* AuPtHf in P4/nmm: r2SCAN, harmonic maximum phonon wavenumber at the r2SCAN level 177 cm-1, r2SCAN frequency of the softest cell-doubling mode (imaginary shown as negative) 37 cm-1, ω_upper/ω_lower of the lowest phonon gap (r2SCAN, 1 if none) 1, r2SCAN rms vibrational amplitude of Pt per Cartesian direction at 0 K 0.03187 Å, mean force constant of Pt (r2SCAN) 122 N/m, r2SCAN rms vibrational amplitude of Pt per Cartesian direction at 298 K 0.078 Å
* PdZnF6 in R-3: r2SCAN, harmonic maximum phonon wavenumber at the r2SCAN level 654 cm-1, r2SCAN frequency of the softest cell-doubling mode (imaginary shown as negative) 70 cm-1, ω_upper/ω_lower of the lowest phonon gap (r2SCAN, 1 if none) 1.49, r2SCAN rms vibrational amplitude of F per Cartesian direction at 0 K 0.0626 Å, fluorine phonon band centre ωav from r2SCAN 324.1 cm-1, mean force constant of F (r2SCAN) 151 N/m